DFT results

Task: estimate the DFT-r2SCAN result for MgPdSn2 in P21/m.
Answer: energy above the convex hull 90 meV per atom, cohesion energy 3.40 eV/atom, DOS(E_F) 0.31 per eV per atom, band value of the electronic specific heat coefficient 2.92 mJ/(mol K²), density 7.09 g cm⁻³ and E_form (SOC) -0.318 eV/atom

Task: estimate the r²SCAN+rVV10 result for rhombohedral InScTe2 in R-3m.
Answer: energy above the convex hull 21 meV per atom, cohesion energy 3.96 eV/atom, DOS(E_F) 0.13 per eV per atom, band value of the electronic specific heat coefficient 1.20 mJ/(mol K²), density 5.72 g cm⁻³ and E_form (SOC) -0.980 eV/atom

Q: What does DFT-r2SCAN give for orthorhombic NTa3Zn in Cmcm?
A: The energy above the convex hull is 80 meV per atom, the cohesion energy is 6.65 eV/atom, the DOS(E_F) is 0.34 per eV per atom, the band value of the electronic specific heat coefficient is 4.00 mJ/(mol K²), the density is 14.6 g cm⁻³ and the E_form (SOC) is -0.631 eV/atom.

Q: What does DFT-r2SCAN give for TaFeCo in Imma?
A: The energy above the convex hull is 87 meV per atom, the cohesion energy is 5.87 eV/atom, the DOS(E_F) is 1.13 per eV per atom, the band value of the electronic specific heat coefficient is 8.01 mJ/(mol K²), the density is 12.53 g cm⁻³ and the E_form (SOC) is -0.099 eV/atom.

Task: estimate the DFT-r2SCAN result for RhZn15 in P-6m2.
Answer: energy above the convex hull 18 meV per atom, cohesion energy 1.83 eV/atom, DOS(E_F) 0.20 per eV per atom, band value of the electronic specific heat coefficient 7.5 mJ/(mol K²) and density 8.10 g cm⁻³

Task: estimate the DFT-r2SCAN result for orthorhombic Au2Cu6Rh in Amm2.
Answer: energy above the convex hull 87 meV per atom, cohesion energy 3.91 eV/atom, DOS(E_F) 0.34 per eV per atom, band value of the electronic specific heat coefficient 7.11 mJ/(mol K²), density 12.11 g cm⁻³ and E_form (SOC) 0.042 eV/atom

Q: What does DFT-r2SCAN give for La2Au3Al in Fmmm?
A: The energy above the convex hull is 31 meV per atom, the cohesion energy is 4.46 eV/atom, the DOS(E_F) is 0.77 per eV per atom, the band value of the electronic specific heat coefficient is 10.92 mJ/(mol K²), the density is 10.27 g cm⁻³ and the E_form (SOC) is -0.870 eV/atom.

Q: What does DFT-r2SCAN give for monoclinic CoGa3Hf2 in Cm?
A: The energy above the convex hull is 59 meV per atom, the cohesion energy is 4.80 eV/atom, the DOS(E_F) is 0.43 per eV per atom, the band value of the electronic specific heat coefficient is 6.00 mJ/(mol K²), the density is 10.71 g cm⁻³ and the E_form (SOC) is -0.469 eV/atom.

Q: What does DFT-r2SCAN give for monoclinic GaIr2La2 in C2/c?
A: The energy above the convex hull is 0.0 meV per atom, the cohesion energy is 5.84 eV/atom, the DOS(E_F) is 0.44 per eV per atom, the band value of the electronic specific heat coefficient is 5.15 mJ/(mol K²), the density is 10.95 g cm⁻³ and the E_form (SOC) is -0.839 eV/atom.

Q: What does DFT-r2SCAN give for orthorhombic BaP3Pd5 in Cmcm?
A: The energy above the convex hull is 3 meV per atom, the cohesion energy is 4.37 eV/atom, the DOS(E_F) is 0.40 per eV per atom, the band value of the electronic specific heat coefficient is 8.55 mJ/(mol K²) and the density is 8.04 g cm⁻³.

Task: estimate the r²SCAN+rVV10 result for Na3PaTi2Te6 in C2/m.
Answer: energy above the convex hull 15 meV per atom, cohesion energy 3.96 eV/atom, DOS(E_F) 0.11 per eV per atom, band value of the electronic specific heat coefficient 3.1 mJ/(mol K²), density 5.72 g cm⁻³ and E_form (SOC) -1.030 eV/atom

Q: What does DFT-r2SCAN give for orthorhombic Au5Ge3Sr2 in Ibam?
A: The energy above the convex hull is 13 meV per atom, the cohesion energy is 3.76 eV/atom, the DOS(E_F) is 0.34 per eV per atom, the band value of the electronic specific heat coefficient is 8.0 mJ/(mol K²), the density is 10.5 g cm⁻³ and the E_form (SOC) is -0.533 eV/atom.

Task: estimate the DFT-r2SCAN result for LaAu4Al4 in P42/nmc.
Answer: energy above the convex hull 52 meV per atom, cohesion energy 4.18 eV/atom, DOS(E_F) 0.38 per eV per atom, band value of the electronic specific heat coefficient 8.01 mJ/(mol K²), density 9.86 g cm⁻³ and E_form (SOC) -0.649 eV/atom

Q: What does DFT-r2SCAN give for tetragonal FLaPRu in P4/nmm?
A: The energy above the convex hull is 0.0 meV per atom, the cohesion energy is 5.94 eV/atom, the DOS(E_F) is 0.54 per eV per atom, the band value of the electronic specific heat coefficient is 5.04 mJ/(mol K²) and the density is 7.04 g cm⁻³.

Task: estimate the DFT-r2SCAN result for cubic BiSnTi6 in Pm-3.
Answer: energy above the convex hull 3 meV per atom, cohesion energy 4.47 eV/atom, DOS(E_F) 0.97 per eV per atom, band value of the electronic specific heat coefficient 18.24 mJ/(mol K²), density 6.89 g cm⁻³ and E_form (SOC) -0.246 eV/atom

Q: What does DFT-r2SCAN give for MnGaGe in I4/mmm?
A: The energy above the convex hull is 51 meV per atom, the cohesion energy is 3.42 eV/atom, the DOS(E_F) is 0.53 per eV per atom, the band value of the electronic specific heat coefficient is 3.78 mJ/(mol K²) and the density is 6.90 g cm⁻³.

Q: What does DFT-r2SCAN give for tetragonal EuGaRu in P4/nmm?
A: The energy above the convex hull is 0.0 meV per atom, the cohesion energy is 4.19 eV/atom, the DOS(E_F) is 1.11 per eV per atom, the band value of the electronic specific heat coefficient is 7.83 mJ/(mol K²) and the density is 8.09 g cm⁻³.

Task: estimate the DFT-r2SCAN result for tetragonal DyZn12 in I4/mmm.
Answer: energy above the convex hull 0.0 meV per atom, DOS(E_F) 0.18 per eV per atom, band value of the electronic specific heat coefficient 5.5 mJ/(mol K²) and density 8.04 g cm⁻³

Q: What does DFT-r2SCAN give for HfVB3 in Cmcm?
A: The energy above the convex hull is 88 meV per atom, the cohesion energy is 6.84 eV/atom, the DOS(E_F) is 0.19 per eV per atom, the band value of the electronic specific heat coefficient is 2.25 mJ/(mol K²), the density is 9.06 g cm⁻³ and the E_form (SOC) is -0.922 eV/atom.

Q: What does r²SCAN+rVV10 give for tetragonal Au5Sb4 in I4/m?
A: The energy above the convex hull is 113 meV per atom, the cohesion energy is 3.28 eV/atom, the DOS(E_F) is 0.47 per eV per atom, the band value of the electronic specific heat coefficient is 9.99 mJ/(mol K²), the density is 11.24 g cm⁻³ and the E_form (SOC) is 0.088 eV/atom.

Q: What does DFT-r2SCAN give for Zr3Cu4Si4 in Immm?
A: The energy above the convex hull is 0.0 meV per atom, the cohesion energy is 5.29 eV/atom, the DOS(E_F) is 0.30 per eV per atom, the band value of the electronic specific heat coefficient is 7.7 mJ/(mol K²) and the density is 6.37 g cm⁻³.

Task: estimate the DFT-r2SCAN result for tetragonal BaIn6Pd in P4/mmm.
Answer: energy above the convex hull 12 meV per atom, cohesion energy 3.06 eV/atom, DOS(E_F) 0.30 per eV per atom, band value of the electronic specific heat coefficient 5.68 mJ/(mol K²) and density 7.28 g cm⁻³

Task: estimate the DFT-r2SCAN result for CaAg4Al4 in I4/m.
Answer: energy above the convex hull 88 meV per atom, cohesion energy 3.24 eV/atom, DOS(E_F) 0.18 per eV per atom, band value of the electronic specific heat coefficient 3.78 mJ/(mol K²) and density 5.18 g cm⁻³

Q: What does DFT-r2SCAN give for rhombohedral La3Pd4 in R-3?
A: The energy above the convex hull is 8 meV per atom, the cohesion energy is 4.88 eV/atom, the DOS(E_F) is 0.60 per eV per atom, the band value of the electronic specific heat coefficient is 9.94 mJ/(mol K²) and the density is 8.50 g cm⁻³.

Task: estimate the DFT-r2SCAN result for orthorhombic Fe6PdRh5 in Immm.
Answer: energy above the convex hull 31 meV per atom, cohesion energy 5.13 eV/atom, DOS(E_F) 0.78 per eV per atom, band value of the electronic specific heat coefficient 22.0 mJ/(mol K²) and density 9.81 g cm⁻³

Q: What does r²SCAN+rVV10 give for monoclinic AgK4Pu3S8 in C2/m?
A: The energy above the convex hull is 33 meV per atom, the cohesion energy is 4.30 eV/atom, the DOS(E_F) is 0.49 per eV per atom, the band value of the electronic specific heat coefficient is 18.6 mJ/(mol K²), the density is 5.06 g cm⁻³ and the E_form (SOC) is -1.644 eV/atom.

Q: What does DFT-r2SCAN give for tetragonal C4Nb4Sc in I4/m?
A: The energy above the convex hull is 0.0 meV per atom, the cohesion energy is 7.44 eV/atom, the DOS(E_F) is 0.20 per eV per atom, the band value of the electronic specific heat coefficient is 4.32 mJ/(mol K²) and the density is 6.73 g cm⁻³.

Task: estimate the DFT-r2SCAN result for orthorhombic AgMn2Sc6 in Immm.
Answer: energy above the convex hull 74 meV per atom, cohesion energy 3.76 eV/atom, DOS(E_F) 0.94 per eV per atom, band value of the electronic specific heat coefficient 19.89 mJ/(mol K²) and density 4.22 g cm⁻³

Task: estimate the DFT-r2SCAN result for Ag7Ga2 in P-31m.
Answer: energy above the convex hull 31 meV per atom, cohesion energy 2.85 eV/atom, DOS(E_F) 0.29 per eV per atom, band value of the electronic specific heat coefficient 6.21 mJ/(mol K²) and density 9.67 g cm⁻³

Task: estimate the DFT-r2SCAN result for HfNbMnCo in F-43m.
Answer: energy above the convex hull 124 meV per atom, cohesion energy 5.30 eV/atom, DOS(E_F) 0.46 per eV per atom, band value of the electronic specific heat coefficient 4.36 mJ/(mol K²), density 10.69 g cm⁻³ and E_form (SOC) -0.117 eV/atom

Q: What does DFT-r2SCAN give for cubic BIr6Ti2 in Fm-3m?
A: The energy above the convex hull is 5 meV per atom, the cohesion energy is 7.24 eV/atom, the DOS(E_F) is 0.33 per eV per atom, the band value of the electronic specific heat coefficient is 7.02 mJ/(mol K²), the density is 16.98 g cm⁻³ and the E_form (SOC) is -0.738 eV/atom.

Task: estimate the DFT-r2SCAN result for orthorhombic Sc2YZn in Immm.
Answer: energy above the convex hull 48 meV per atom, cohesion energy 3.59 eV/atom, DOS(E_F) 1.06 per eV per atom, band value of the electronic specific heat coefficient 9.96 mJ/(mol K²) and density 4.26 g cm⁻³